Computed values

Task: estimate the r2SCAN meta-GGA result for rock-salt HfN in Fm-3m.
Answer: D_calc 13.82 g/cm^3, E_compound − E_competing phases 37 meV per atom, E_coh 7.52 eV atom⁻¹ and density of states at the Fermi level 0.30 per eV per atom
In the lab, HfN (Fm-3m) shows a density of 14 g/cm³ (theoretical density) and a cohesive energy of 7.99 eV per atom (NaCl type).

Q: What does r2SCAN meta-GGA give for Rh5AgSn2 in P4/mmm?
A: The D_calc is 11.43 g/cm^3, the E_compound − E_competing phases is 77 meV per atom, the E_coh is 4.78 eV atom⁻¹ and the density of states at the Fermi level is 0.44 per eV per atom.